Calculated properties

formula, symmetry, functional, remark, alloy formation enthalpy from the I4/mmm parent compounds Nb₄N₃ and Ta₄N₃ [meV per atom]
ordered Ta₃.₅Nb₀.₅N₃, #12, vdW-DF-cx, doubtful: it includes the strain energy of another functional's geometry, 1.713